First-principles data

* Ti4MnAl3 [P4/mmm], double counting: fixed, bands: pbesol, kelvin: 600: PBEsol+DMFT at 600 K with a fixed double counting, paramagnetic band gap of the paramagnetic state from DMFT 0.0 eV, long-lived local magnetic moment (DMFT) 2.56 μB, instantaneous on-site magnetic moment m_inst (DMFT) 3.03 μB